Simulation summary

Ti8GeSi7 (P-1), neutral missing Si atom (V_Si), Si-rich chemical potentials, position 2i, (x, y, z) = (0.24, 0.78, 0.87) / DFT (r2SCAN) / unrelaxed formation energy E_f 2.78 eV
SnFeLa4 (Immm) / DFT (r2SCAN) / lanthanum 5d density of states at the Fermi energy per eV per lanthanum atom 0.90 / lanthanum 4f density of states at the Fermi energy per eV per lanthanum atom 0.097 / iron 3d density of states at the Fermi energy per eV per iron atom 0.40 / tin 5s density of states at the Fermi energy per eV per tin atom 0.030 / tin 5p density of states at the Fermi energy per eV per tin atom 0.17
YScAl3Si2 (Cm) / DFT (r2SCAN) (remark: metallic, and in good metals electrons carry most of the heat) / K/μ 1.33 / speed of sound (longitudinal) 7.36 km/s / transverse speed of sound 4.51 km/s / Debye velocity 4.98 km/s / Θ_D 565 K / lower limit of lattice thermal conductivity 1.3 W/m·K
C17H13N (C2/c) / r2SCAN+rVV10 shifted to the HSE06 gap / long-wavelength refractive index 1.86 / clamped-ion dielectric permittivity ε(∞) 3.47 / refractive index at 589 nm 1.93 / birefringence Δn at long wavelengths 0.471 / birefringence at a wavelength of 589 nm 0.554 / V_d 16
TiNi3Te4 (P-43m) / DFT (r2SCAN) / Te quadrupolar asymmetry parameter η_Q 0.00
CrPbNaF6 (P-31c) / hybrid DFT (HSE06) / size of the largest magnetic moment inside any chromium atomic sphere 2.44 μB
GaIrSrO6 (P312) / DFT (PBEsol) / heat of formation -1.5 eV atom⁻¹
Zn2STe (P3m1), +1% uniaxial strain along [11-20] / MACE-MPA-0 (machine-learned potential) / lowest Γ-point phonon frequency excluding acoustic modes (imaginary reported as negative) 30.03 cm⁻¹
Sr3Sb2O (Cmcm) / r2SCAN+rVV10 / equilibrium crystal shape (ECS) elongation 1.03 / degree of flatness of the equilibrium particle shape 1.239 / percentage area of the main crystallographic form in the equilibrium habit 24 % / Wulff-averaged surface energy 0.68 J m-2 / formation energy of a 5 nm nanoparticle -1.561 eV atom⁻¹ / degree of sphericity of the equilibrium crystal habit 0.95
HfSSe/WTeSe heterobilayer / r2SCAN+rVV10 / interlayer binding energy 15.74 meV/Å^2 / d_int 3.474 angstrom / interface dipole potential step 0.063 eV
FeCo(110) grown on CoAl(110) / r2SCAN+rVV10 / work of separation 5.80 J m-2 / minimum atom–atom distance between film and substrate 2.42 angstrom / Φ(FeCo) − Φ(CoAl) 0.0119 eV
HgMg2Se2Te (Cm) / LDA+U / m_e* 0.12 m0
SrAg5(10-10) grown on InP(100) / r2SCAN+rVV10 (remark: this method failed a lab check: work of separation) / work of separation 1.53 J m-2
LaPdAu4 (P-6m2) / DFT (r2SCAN) / density of states at the Fermi level with spin-orbit coupling 0.43 per eV per atom
AlCrCu2O4 (C2/m) / DFT (PBEsol) / v_t (polycrystal) 3.527 km/s / Debye temperature Θ_D from the average sound velocity 543.1 K
Ag2TeO3 (P21/c), Ag vacancy, site 4e at 0.26 0.75 0.89 / r2SCAN with HSE06 band edges (remark: further charges may be stable) / (0/-) charge transition level above the VBM 0.61 eV / (0/-) charge transition level below the CBM 2.50 eV